With DFT-HSE06, we obtain for the Mg-Zn pair (MgGa–ZnGa) in monoclinic gallia (remark: shallow levels aren't counted) a lowest stable charge of -2 e.

With DFT-HSE06, we obtain for La on Zr's site next to Si on Hf's site in HfZrO4 (space group Pc) (an ordered alloy) (remark: shallow levels aren't counted) a lowest stable charge of -1 e.

Calculations on the Ga-F pair (Ga_Zr–Fᵢ) in baddeleyite (zirconium oxide) with DFT-HSE06 (remark: shallow levels aren't counted) yield a lowest stable charge of -2 e.

With DFT-HSE06, we obtain for the Ga-N pair (GaSn–NO) in rutile tin(IV) oxide (space group P4₂/mnm, tetragonal) (remark: shallow levels aren't counted) a lowest stable charge of -1 e.